Simulation summary

compound; symmetry; functional; net magnetic moment [μB per atom]
Mg3Pd3SnSb2; P3m1; PBEsol; 0.00